DFT results

| compound | symmetry | method | density [g/cm³] | cohesive energy [eV/atom] |
|---|---|---|---|---|
| In2Ca5P6 | Pbam, No. 55 | DFT (r2SCAN) | 3.36 | 3.82 |